Simulation summary

At the SG4 level, PdAl₈ [I4/mmm] shows a cell volume of 282.1 Å³, a number of formula units Z of 2 and a volume per atom of 15.67 Å³. According to RPBE, LaRh₃ [R3̄m] has a cell volume (hexagonal axes, 36 atoms) of 679.3 Å³.